Calculated properties

compound; space group; case; theory; remark; WF [eV]
(10-11) SrZn5 surface; P6/mmm, hexagonal; terminated by half a layer of Zn over SrZn2; r2SCAN; -; 3.24
(1 1 0) NdRhSi2 surface; Cmcm, orthorhombic; terminated by Nd over Si; r2SCAN; -; 3.12
(10-10) Sc2HfB6 surface; P6/mmm, hexagonal; 9.4-Å-thick slab; PBEsol; -; 3.77
Ag7In6; R-3m; (10-14) surface; r2SCAN; -; 4.19
(1 0 0) Pt5SnSi surface; P4/mmm, tetragonal; terminated by Pt2Sn over Pt3Si; r2SCAN; -; 4.61
(10-10) ScOsGe surface; P-62m, hexagonal; 12.0-Å-thick slab; r2SCAN; doubtful: the k-mesh, or the interpolation on it, may be too coarse; 4.13
(1 1 1) MnFe5Al2 surface; P-4m2, tetragonal; -; r2SCAN; -; 4.19
(1 0 0) Cu8Al surface; I4/mmm, tetragonal; 7.6-Å-thick slab; TM; -; 4.55
(0 1 2) Fe3N2 surface; Pbcm, orthorhombic; terminated by N (out of Fe2N2) over N (out of FeN), Fe, Fe, Fe (out of FeN) and Fe2N2; r2SCAN; -; 4.38
(0 1 3) Gd2Co2Al surface; Immm, orthorhombic; -; r2SCAN; -; 3.54
BaSrAu4; Immm; (100) surface, 9.5 Å film; HSE06; -; 3.14
(0 1 0) Sc7Pd2Se2 surface; Imm2, orthorhombic; terminated by ScSe2 over Sc; r2SCAN; -; 3.62